Simulation summary

formula, space group, theory, result
Ti2ZnNi3Al2, P-4m2, r2SCAN-L, cell volume 104.5 Å³; number of atoms in the cell 8; volume per atom 13.06 Å³
orthorhombic Ti5Ru, Cmmm, r²SCAN, cell volume (12 atoms) 195.0 Å³